Calculated properties

At the r²SCAN level, As on Al's site in amorphous LaAlO3 (mean over sites) (remark: the same calculation in HSE06 failed its lab check; a learned potential made the glass) shows a (2+/+) double donor level above the valence band of 2.16 eV, a (+/0) donor level above the valence band of 0.71 eV, a (0/-) acceptor level above the valence band of 3.38 eV and a (2+/0) transition level above the valence band of 1.44 eV.
At the r2SCAN with HSE06 band edges level, the Mg_Al defect in AlInN2 (Pna21) (remark: further charges may be stable) shows a (0/-) acceptor level above the valence band of 0.71 eV and a (0/-) acceptor level below the conduction band of 2.06 eV.
According to r2SCAN with HSE06 band edges, the N_O defect in barium zirconium oxide (R-3c) (remark: further charges may be stable) has a (3+/2+) triple donor level above the valence band of 1.32 eV and a (3+/2+) triple donor level below the conduction band of 3.38 eV.